DFT results

hexagonal-diamond Ge (P63/mmc) was studied in DFT-PBEsol, where its cell volume (4 atoms) equals 91.83 Å³.
Within DFT-PBEsol, TaCo7 (#225) is found to have a cell volume V (Z = 4) of 359.3 Å³.
Within PBE+D2, antifluorite Li2Te is found to have a cell volume (12 atoms) of 267.0 Å³.
Within SevenNet-0+D3(BJ) (machine-learned potential), PbO (#31) is found to have a cell volume of 73.26 Å³ and a number of atoms in the cell of 4.
Pd3PtCd2 (P4/mmm) was studied in r2SCAN+SOC, where its conventional cell volume equals 97.23 Å³ and its number of atoms in the cell equals 6.
Within HSE03, BaAgCuAs2 (P4/nmm) is found to have a unit-cell volume of 215.9 Å³ and a number of atoms in the cell of 10.
NaGeBiTe3 (#156) was studied in MACE-MPA-0 (machine-learned potential), where its unit-cell volume equals 189.4 Å³ and its number of atoms in the cell equals 6.
Within DFT-PBEsol, ErTlSe2 (#166) is found to have a unit-cell volume (hexagonal axes) of 327.9 Å³ and a number of formula units Z of 3.
Within vdW-DF2, PbSnS2 (P21/m) is found to have a volume of the conventional unit cell (Z = 2) of 235.2 Å³.
In6GaP3As4 (#160) was studied in PET-OMat-S (machine-learned potential), where its unit cell volume (hexagonal axes, 42 atoms) equals 1152 Å³.
AuInO2 (R-3m) was studied in DFT-PBEsol, where its unit cell volume (hexagonal axes, 12 atoms) equals 176.0 Å³.
SnGe (#216) was studied in DFT (LDA), where its volume of the conventional unit cell equals 218.0 Å³, its number of atoms in the cell equals 8 and its volume per atom equals 27.26 Å³.